Simulation summary

Compound	Space group	Method	CIE L*	a* coordinate in CIELAB color space	CIELAB b*	C*
P$_4$PdSi$_4$	#1	DFT-r2SCAN	72	-2	-1	2